Computed values

Zr2MoO4(PO4)2 [Pbcn] was studied in r²SCAN, where its field gradient Vzz (Zr) equals -5.31 ×10²¹ V/m², its field gradient's asymmetry (Zr) equals 0.20, its quadrupole coupling size (Zr) equals 22.6 MHz, its highest NQR line (Zr) equals 6.73 MHz, its field gradient Vzz (Mo) equals 1.41 ×10²¹ V/m² and its field gradient's asymmetry (Mo) equals 0.43.

Cr2TiS4 [C2/m] was studied in HSE06, where its hole mass in the heaviest direction equals 2.0 m_e, its hole density of states mass equals 1.7 m_e and its effective density of valence states at 300 K equals 5.5e+19 per cm³.

LaAg<sub>4</sub>In [F-43m] was studied in r²SCAN, where its energy above hull equals 0.0 meV/atom, its cohesive energy equals 3.26 eV/atom and its density equals 8.96 g/cm³.

LiCa<sub>2</sub>Br<sub>5</sub> [Cmcm] was studied in r2SCAN+rVV10 shifted to the HSE06 gap, where its refractive index at 589 nm (along a) equals 1.74, its refractive index at 589 nm (along b) equals 1.75 and its refractive index at 589 nm (along c) equals 1.76.